Computed values

Task: estimate the r²SCAN result for PtInGe in P4/nmm, no. 129.
Answer: interband contribution to ε2 at 3 eV 9.9 and interband contribution to ε2 at 5 eV 6.6

Q: What does r²SCAN give for Y₆Cu₅Al in Cmmm, no. 65?
A: The reflectivity (450 nm) is 38 %, the reflectivity (550 nm) is 43 %, the reflectivity (633 nm) is 46 % and the reflectivity (650 nm) is 47 %.

Q: What does r2SCAN+U+rVV10 give for K2MnBr4Cl2 in I4/mmm?
A: The EFG Vzz (K) is -0.178 ×10²¹ V/m², the asymmetry parameter of the electric field gradient at K is 0.00, the absolute value of eQV_zz/h at the potassium nucleus is 0.259 MHz, the max. NQR freq. (K) is 0.130 MHz, the EFG Vzz (Mn) is -1.46 ×10²¹ V/m² and the asymmetry parameter of the electric field gradient at Mn is 0.01.

Task: estimate the r²SCAN result for YbPt3 in Pm-3m.
Answer: volume dependence of the magnetic moment, ∂ln m/∂ln V -0.45 and bulk modulus of elasticity 185 GPa

Task: estimate the r²SCAN result for CoNi3Pd4 in C2/m.
Answer: EFG Vzz (Co) 3.11 ×10²¹ V/m², asymmetry parameter of the electric field gradient at Co 0.19, absolute value of eQV_zz/h at the cobalt nucleus 31.6 MHz and max. NQR freq. (Co) 6.74 MHz

Q: What does HSE06+SOC give for mobile electrons in ordered Hg₀.₇₅Zn₀.₂₅S in P-43m, no. 215?
A: The maximum S²σ/τ at 300 K is 1.2 ×10¹⁰ W/(m K² s), the maximum S²σ/τ at 600 K is 3.4 ×10¹⁰ W/(m K² s) and the maximum S²σ/τ at 900 K is 6.2 ×10¹⁰ W/(m K² s).

Task: estimate the r2SCAN with HSE06 band edges result for the Ge (100)/Hf₂Ga₃ interface (remark: this method failed its lab check).
Answer: n-type barrier height 0.45 eV and p-type barrier height 0.20 eV

Task: estimate the r2SCAN+rVV10 result for C₁₁H₁₀ClNO₂S in P-1, no. 2.
Answer: EFG Vzz (N) -7.31 ×10²¹ V/m², asymmetry parameter of the electric field gradient at N 0.57, absolute value of eQV_zz/h at the nitrogen nucleus 3.61 MHz, max. NQR freq. (N) 3.22 MHz, EFG Vzz (S) -25.7 ×10²¹ V/m² and asymmetry parameter of the electric field gradient at S 0.82

Task: estimate the HSE result for YAgMgF₆ in P4₂nm, no. 102.
Answer: ion-clamped dielectric constant 2.17, RI 1.47, optical birefringence 0.031, below-bandgap Fresnel reflectance 0.036 and electronic polarizability volume 8.78 Å³ per formula unit

Q: What does r²SCAN give for Co3Zn5 in Cmmm?
A: The magnetization M is 0.6 μB per atom.

Q: What does r2SCAN+rVV10 give for Ba₂AgBi₂ in C2/m, no. 12?
A: The dNN(Ag–Bi) is 2.81 angstrom and the dNN(Ba–Bi) is 3.53 angstrom.

Q: What does r²SCAN give for the Ge–Mg exchange defect in ilmenite-type magnesium metagermanate in R-3, no. 148 (charge: 0)?
A: The E_f (close antisite pair) is 1.94 eV.